First-principles data

VWC2 (No. 156) by PET-OMat-S (machine-learned potential) -> volume of the unit cell 146.7 Å³, number of atoms in the cell 12, volume per atom 12.23 Å³
LaSeBr (No. 14) by r²SCAN+rVV10 -> volume of the unit cell (12 atoms) 384.1 Å³